Computed values

formula  symmetry  case  theory  result
CoPt2Cu3  Cmcm  -  MACE-MPA-0 (machine-learned potential)  formation energy from the elements -0.05 eV atom⁻¹
As2B2GaN  P3m1  at 1.5 GPa  r²SCAN  volume 13.0 Å³ per atom